DFT-PBEsol gives HfNb3N4 (Pm-3m, No. 221) a unit cell volume (8 atoms) of 85.66 Å³.

DFT (r2SCAN) predicts that ZnScGaS4 (I-4, No. 82) has a unit cell volume of 318.5 Å³ and a number of formula units Z of 2.

DFT (r2SCAN) predicts that Co3GeO4 (I-42m, No. 121) has a conventional cell volume of 184.6 Å³ and a number of atoms in the cell of 16.

DFT-PBEsol gives ZnTiO3 (Cmc21) a volume of the unit cell (Z = 4) of 209.4 Å³.

rSCAN predicts that GaP (P-6m2) has a volume of the unit cell (Z = 1) of 34.86 Å³.

PET-OMat-S (machine-learned potential) gives MnNiSb6 (C2/m, No. 12) a cell volume of 790.2 Å³ and a number of formula units Z of 4.

BLYP predicts that anatase hafnium oxide has a cell volume of 175.6 Å³ and a number of formula units Z of 4.

MACE-MPA-0 (machine-learned potential) predicts that GaSbO4 (P3121) has a volume of the conventional unit cell (Z = 3) of 289.8 Å³.

DFT (r2SCAN) gives Sr4CoFeN4 (P21/m) a unit cell volume of 360.8 Å³ and a number of formula units Z of 2.

DFT-PBEsol predicts that BeCd2Te3 (Cmc21, No. 36) has a unit cell volume (Z = 4) of 706.0 Å³.

MACE-MPA-0 (machine-learned potential) predicts that WAu5 (P2/m, No. 10) has a unit cell volume of 106.1 Å³ and a number of formula units Z of 1.

DFT-PBEsol predicts that rock salt scandium nitride has a volume of the conventional unit cell of 89.05 Å³ and a number of atoms in the cell of 8.

rVV10 predicts that HfZrTiSe6 (P3m1, No. 156) has a cell volume of 222.9 Å³, a number of formula units Z of 1 and a volume per atom of 24.76 Å³.

DFT (r2SCAN) predicts that Mg2SnSiN4 (Pmn21, No. 31) has a unit-cell volume (16 atoms) of 193.8 Å³.

DFT (r2SCAN) predicts that LiTi5O8 (C2/m) has a volume of the conventional unit cell (Z = 4) of 585.8 Å³.

PET-OMAD-S (machine-learned potential) gives L12 titanium trialuminide a unit-cell volume of 61.58 Å³ and a number of atoms in the cell of 4.